Computed values

We ran r²SCAN on B in place of Ge or Si at the interface of Ge on Si(001) (1.69×10¹⁴ per cm²) and found that its site energy when replacing a host atom in the second germanium atomic layer, with the main interface site taken as zero is 0.04 eV and its energy difference ΔE for Ge-site substitution in bulk-like Ge, measured from the main interface site is -0.11 eV.

When (0001)-oriented Er$_{3}$Si$_{5}$ contact on (111)-oriented silicon, with gallium substituted for silicon at the interface (2D concentration of 1.3×10¹⁴ atoms per cm²) is calculated with HSE (remark: a nearly equal site gives another shift; an idealized interface; the same calculation in r2SCAN failed its lab check), the energy difference ΔE for Si-site substitution in bulk-like Si, measured from the main interface site is 1.02 eV, the E(Si site, 3rd atomic layer of Si) − E(main interface site) is 0.40 eV, the site energy when replacing a host atom in the second silicon atomic layer, with the main interface site taken as zero is 0.00 eV, the energy change on moving the impurity from the main interface site to the Si site in the second atomic layer of Er$_{3}$Si$_{5}$ is 0.04 eV and the energy at the Si site in bulk Er$_{3}$Si$_{5}$ relative to the main interface site is -0.11 eV.

When (110)-oriented WSi$_{2}$ contact on (111)-oriented silicon, with bismuth substituted for silicon at the interface (2D concentration of 1.95×10¹⁴ atoms per cm²) is calculated with r²SCAN (remark: the contact is strongly strained; a lone dopant may differ; an idealized interface; this method failed its lab check), the energy difference ΔE for Si-site substitution in bulk-like Si, measured from the main interface site is 0.92 eV, the substitutional dopant energy in the sixth silicon atomic layer from the interface, referenced to the primary interface site is 0.86 eV, the E(Si site, 3rd atomic layer of Si) − E(main interface site) is 0.27 eV, the site energy when replacing a host atom in the second silicon atomic layer, with the main interface site taken as zero is 0.15 eV, the energy difference ΔE for Si-site substitution in the first Si atomic layer, measured from the main interface site is 0.00 eV and the energy at the Si site in bulk WSi$_{2}$ relative to the main interface site is 4.50 eV.

We ran HSE on Ge_Si at the SiO$_{2}$/4H-SiC(0001) interface (2D concentration of 1.74×10¹⁴ atoms per cm²) (remark: energies inside the oxide are probably several eV too high; an idealized interface; this method failed its lab check) and found that its substitutional site energy on the Si site in the interior of 4H-SiC, relative to the main interface site is 0.12 eV, its substitutional site energy on the silicon sublattice, third atomic layer of 4H-SiC, with the main interface site as zero is 0.00 eV and its energy at the Si site in bulk SiO$_{2}$ relative to the main interface site is 2.56 eV.

We ran r²SCAN on substitutional Ge at the SiO$_{2}$/Si(110) interface, Si site, abrupt interface model (2D concentration of 1.59×10¹⁴ atoms per cm²) (remark: energies inside the oxide are probably several eV too high; an idealized interface; this method failed its lab check) and found that its energy difference ΔE for Si-site substitution in bulk-like Si, measured from the main interface site is 0.05 eV, its ΔE vs. main interface site (Si site, atomic layer 5 of Si) is 0.04 eV, its E(Si site, 3rd atomic layer of Si) − E(main interface site) is 0.03 eV, its site energy when replacing a host atom in the second silicon atomic layer, with the main interface site taken as zero is 0.00 eV, its energy difference ΔE for Si-site substitution in the first Si atomic layer, measured from the main interface site is 0.69 eV and its energy at the O site in bulk SiO$_{2}$ relative to the main interface site is 2.83 eV.

We ran r²SCAN on Ge(001)/NiGe(001) heterointerface with Al atoms occupying Ge sites (2D concentration of 1.03×10¹⁴ atoms per cm²) (remark: the contact is strongly strained; an idealized interface; this method failed its lab check) and found that its E(Ge site, 6th atomic layer of NiGe) − E(main interface site) is 0.00 eV and its energy at the Ge site in bulk NiGe relative to the main interface site is 0.07 eV.

When In in place of Si at the interface of SiO2 on Si(001), model with a dimer (1.69×10¹⁴ per cm²) is calculated with r²SCAN (remark: a nearly equal site gives another shift; energies inside the insulator are largely the cost of charging the slab; an idealized interface; this method failed its lab check), the energy difference ΔE for Si-site substitution in bulk-like Si, measured from the main interface site is 0.15 eV, the substitutional dopant energy in the sixth silicon atomic layer from the interface, referenced to the primary interface site is 0.11 eV, the E(Si site, 3rd atomic layer of Si) − E(main interface site) is 0.00 eV, the site energy when replacing a host atom in the second silicon atomic layer, with the main interface site taken as zero is 0.04 eV, the energy difference ΔE for Si-site substitution in the first Si atomic layer, measured from the main interface site is 0.47 eV and the energy at the Si site in bulk SiO$_{2}$ relative to the main interface site is 5.48 eV.